First-principles data

We ran DFT (r2SCAN) on monoclinic Sc$_2$CeCs$_2$S$_6$ [C2/m] and found that its band gap E$_g$ neglecting spin-orbit coupling (r2SCAN) is 1.41 eV.
When monoclinic HfCu$_2$Te$_3$ [P2$_1$/m] is calculated with DFT (r2SCAN), the band gap E$_g$ neglecting spin-orbit coupling (r2SCAN) is 0.11 eV.
We ran DFT (r2SCAN) on orthorhombic AgK$_2$F$_3$ [Immm] and found that its band gap E$_g$ neglecting spin-orbit coupling (r2SCAN) is 2.68 eV.
We ran DFT (r2SCAN) on hexagonal Zr$_2$N$_2$Se [P6$_3$/mmc] and found that its band gap E$_g$ neglecting spin-orbit coupling (r2SCAN) is 0.67 eV.
When rhombohedral AgBa$_2$O$_2$F [R$\bar{3}$m] is calculated with DFT (r2SCAN), the band gap E$_g$ neglecting spin-orbit coupling (r2SCAN) is 3.06 eV.
When orthorhombic Ba$_2$GeS$_4$ [Pnma] is calculated with DFT (r2SCAN), the band gap E$_g$ neglecting spin-orbit coupling (r2SCAN) is 2.76 eV.
We ran DFT (r2SCAN) on rhombohedral Re$_6$Ba$_2$S$_{11}$ [R$\bar{3}$c] and found that its band gap E$_g$ neglecting spin-orbit coupling (r2SCAN) is 1.57 eV.
When trigonal Ag$_5$LiBr$_6$ [P3m1] is calculated with DFT (r2SCAN), the band gap E$_g$ neglecting spin-orbit coupling (r2SCAN) is 1.41 eV.
We ran DFT (r2SCAN) on monoclinic MgAcLiSe$_3$ [P2$_1$/m] and found that its band gap E$_g$ neglecting spin-orbit coupling (r2SCAN) is 2.10 eV.
We ran DFT (r2SCAN) on RbCdAuS2 [Pcca] and found that its band gap E$_g$ neglecting spin-orbit coupling (r2SCAN) is 2.40 eV. In experiments on RbCdAuS2 (orthorhombic), the band gap is 2.81 eV.
When orthorhombic TiRhLiO$_4$ [Imma] is calculated with DFT (r2SCAN), the band gap E$_g$ neglecting spin-orbit coupling (r2SCAN) is 1.38 eV.
We ran DFT (r2SCAN) on tetragonal PtHgCs$_2$Cl$_6$ [I4/mmm] and found that its band gap E$_g$ neglecting spin-orbit coupling (r2SCAN) is 1.50 eV.
We ran DFT (r2SCAN) on CsLi2F3 [Cmcm] and found that its band gap E$_g$ neglecting spin-orbit coupling (r2SCAN) is 7.57 eV.
When cubic ZrPtBa$_2$O$_6$ [Fm$\bar{3}$m] is calculated with DFT (r2SCAN), the band gap E$_g$ neglecting spin-orbit coupling (r2SCAN) is 2.01 eV.
We ran DFT (r2SCAN) on RbGeP [Cm] and found that its band gap E$_g$ neglecting spin-orbit coupling (r2SCAN) is 2.30 eV.
When CsSrIrCl6 [P312] is calculated with DFT (r2SCAN), the band gap E$_g$ neglecting spin-orbit coupling (r2SCAN) is 2.62 eV.